When CCoLu [P4$_{2}$/mmc, No. 131] is calculated with r2SCAN meta-GGA, the unit cell volume is 85.06 Å³ and the number of atoms in the cell is 6.
When tetragonal AgInSe$_{2}$ is calculated with r2SCAN meta-GGA, the unit cell volume is 449.3 Å³ and the number of atoms in the cell is 16.